{"formula": "Rb2Na4Ba6Sr3Te12", "sg": "R3, no. 146", "case": "(11-20) slab", "xc": "r2SCAN+rVV10", "surface semilocal electron affinity [eV]": 1.70, "surface semilocal ionisation energy [eV]": 4.42}